According to HSE06+SOC, Ge/Ge0.875Sn0.125 on Ge(001) has a calculated band gap E<sub>g</sub> of Ge of 0.716 eV.